{"compound": "Cs1 Cu4 P3", "space_group": "R-3m", "method": "LDA", "conventional cell volume (hexagonal axes) [Å³]": 419.4, "number of formula units Z": 3}
{"compound": "Fe1 Na5 O4", "space_group": "Pmmn", "method": "r²SCAN", "conventional cell volume (Z = 2) [Å³]": 282.0, "volume per atom [Å³]": 14.10}
{"compound": "Ba2 Ca1 F6", "space_group": "I4/mmm", "method": "r2SCAN0", "conventional cell volume [Å³]": 313.6, "number of formula units Z": 2}
{"compound": "Fe1 Ru1 Ti2", "space_group": "Fm-3m", "method": "revTPSS", "conventional cell volume [Å³]": 214.9, "number of formula units Z": 4}